Simulation summary

r2SCAN predicts that Li2Sn (Cmcm) has a unit cell volume of 223.7 Å³ and a number of formula units Z of 4.

r2SCAN+rVV10 gives strontium digermanide (P-3m1, trigonal) a unit cell volume of 75.00 Å³ and a number of atoms in the cell of 3.

PBEsol gives Ga2Ni2Sr (P4/nmm, tetragonal) a unit cell volume of 172.2 Å³ and a number of atoms in the cell of 10.

r2SCAN+U predicts that WO3 (P6) has a unit cell volume of 679.2 Å³ and a number of atoms in the cell of 48.

r2SCAN+D3(BJ) predicts that Bi4Se3 (R-3m) has a unit cell volume (hexagonal axes, Z = 6) of 1295 Å³.

r2SCAN+D3(BJ) gives CH8N4O4Te (P-1, triclinic) a unit cell volume (Z = 2) of 332.3 Å³.

r2SCAN+rVV10 predicts that Pb2TeS (R-3m) has a unit cell volume (hexagonal axes) of 359.5 Å³, a number of formula units Z of 3 and a volume per atom of 29.96 Å³.

r2SCAN predicts that Ga2Pb13Y5 (Pm, monoclinic) has a unit cell volume (20 atoms) of 550.4 Å³.

r2SCAN+rVV10 predicts that F6NbZr (Fm-3m, cubic) has a unit cell volume (Z = 4) of 570.8 Å³ and a volume per atom of 17.84 Å³.

PET-OMAD-S (machine-learned potential) gives BNaRh3 (P6/mmm, hexagonal) a unit cell volume (Z = 2) of 136.2 Å³.

r2SCAN gives Al8AuPt3 (Pm-3m, cubic) a unit cell volume (12 atoms) of 208.8 Å³.

r2SCAN predicts that PbZr (Cmcm, orthorhombic) has a unit cell volume (Z = 4) of 198.7 Å³.

Stillinger-Weber (force field) predicts that Cd3SSe2 (Cmc2_1, orthorhombic) has a unit cell volume of 640.8 Å³ and a number of formula units Z of 4.

PBE gives AlB2-type tantalum diboride (P6/mmm, hexagonal) a unit cell volume of 27.69 Å³, a number of atoms in the cell of 3 and a volume per atom of 9.231 Å³.

PET-MAD-S 1.6 (machine-learned potential) predicts that B2C2Cd3Sn3 (P-6m2, hexagonal) has a unit cell volume (10 atoms) of 177.0 Å³.

r2SCAN+rVV10 gives zinc phosphorus triselenide (C2/m, monoclinic) a unit cell volume of 459.6 Å³ and a number of atoms in the cell of 20.

r2SCAN+U gives nickel selenite (Pnma, orthorhombic) a unit cell volume (20 atoms) of 220.6 Å³.

AM05 predicts that K4O4Pb (P-1, triclinic) has a unit cell volume of 379.1 Å³ and a number of formula units Z of 2.

PBEsol predicts that Na2Ga2SeTe3 (Fmm2) has a unit cell volume of 847.4 Å³ and a number of atoms in the cell of 32.

PBE gives CsS6ScSn2 (C2/m, monoclinic) a unit cell volume of 632.0 Å³ and a number of atoms in the cell of 20.

LDA predicts that CuAu-ordered Al0.5Ga0.5N has a unit cell volume of 43.58 Å³ and a number of atoms in the cell of 4.

r2SCAN+rVV10 predicts that PPaS (I4/mmm, tetragonal) has a unit cell volume of 230.4 Å³, a number of formula units Z of 4 and a volume per atom of 19.20 Å³.

WC predicts that AlGaO3 (Pm-3m, cubic) has a unit cell volume (5 atoms) of 48.38 Å³.

r2SCAN+rVV10 predicts that C16H15N3O3S (P-1, triclinic) has a unit cell volume (76 atoms) of 704.5 Å³.

GFN1-xTB (tight binding) gives Al5P4Sb (I-4) a unit cell volume of 437.0 Å³ and a number of formula units Z of 2.

LDA predicts that Pt2Se3Te (P2/m, monoclinic) has a unit cell volume of 253.0 Å³ and a number of formula units Z of 2.

r2SCAN gives B8Hf2In5O24Tl (R-3, rhombohedral) a unit cell volume (hexagonal axes, 120 atoms) of 1357 Å³.

r2SCAN gives GdC2 (I4/mmm) a unit cell volume of 86.88 Å³ and a number of formula units Z of 2.

PBEsol predicts that GeIn2La2Si3 (P3m1, trigonal) has a unit cell volume of 186.5 Å³, a number of formula units Z of 1 and a volume per atom of 23.31 Å³.

PBE gives MnNbP2 (P-3m1, trigonal) a unit cell volume (Z = 1) of 57.84 Å³.

LDA gives Bi2KMg2Na (P4mm, tetragonal) a unit cell volume of 178.0 Å³ and a number of formula units Z of 1.

r2SCAN gives Li2MgPbSSe3 (P1, triclinic) a unit cell volume of 204.4 Å³ and a number of atoms in the cell of 8.